Computed values

| compound | space group | system | functional | remark | result |
|---|---|---|---|---|---|
| BaPb | Cmcm, orthorhombic | conduction electrons | r²SCAN+SOC | The undoped crystal's own electrons and holes change the coefficient by 10 μV/K or more up to 10²¹ per cm³ at 300 K, up to 10²¹ at 600 K and up to 10²¹ at 900 K, and the second set's often at heavier doping and lower temperature too. Those values hang on the overlap, and on giving electrons and holes the same relaxation time. r2SCAN can close a real gap. HSE06 gives these bands no gap | largest ratio of power factor to scattering time at 300 K 0.97 ×10¹⁰ W/(m K² s); largest ratio of power factor to scattering time at 600 K 5.7 ×10¹⁰ W/(m K² s); largest ratio of power factor to scattering time at 900 K 11 ×10¹⁰ W/(m K² s) |
| BiMgTaO5 | P21/c, monoclinic | - | r²SCAN shifted to the HSE06 gap | - | long-wavelength index of refraction 1.97; high-frequency dielectric constant ε∞ 3.89; RI at 589 nm 2.02; long-wavelength birefringence 0.037; double refraction for 589 nm light 0.040; Abbe coefficient 31 |
| Ga7N6 | R3m | - | r2SCAN | - | cell volume per atom 12 Å³ per atom |
| BaZn2N2 | I41/amd, tetragonal | temperature: 600, bands: hse06, carriers: holes, doping: 19 | phonons at Γ and the response to a field (r²SCAN) | - | AMSET input static dielectric constant ε0 16.5; effective energy of the polar optical phonons 28 meV |
| Ba4PtSi3 | Pmm2, orthorhombic | - | r2SCAN | - | 11 component of the elastic stiffness tensor in Voigt notation 50.4 GPa; 12 component of the elastic stiffness tensor in Voigt notation 20.5 GPa; 13 component of the elastic stiffness tensor in Voigt notation 19.0 GPa; 22 component of the elastic stiffness tensor in Voigt notation 66.3 GPa; 23 component of the elastic stiffness tensor in Voigt notation 27.6 GPa; 33 component of the elastic stiffness tensor in Voigt notation 50.6 GPa |
| Mg6Pd8ZnCd | Cmmm, orthorhombic | - | PBEsol | - | average DOS within approximately ±0.4 eV of the Fermi level 0.275 states/eV per atom |
| CuIn5S8 | C2, monoclinic | at 300 kelvin | r2SCAN | - | third-order anharmonic force in classically sampled thermal configurations as a percent of the harmonic force 20; percent 4-phonon contribution to τ⁻¹ of heat-carrying phonons 14; percentage of lattice thermal conductivity from wave-like tunnelling 2 |
| Sc6Au5Ga | Cmmm | - | r2SCAN | - | gallium 4p occupation number per atom 2.9; gallium 4p band centre (filled states only, Fermi level at zero) -2.50 eV |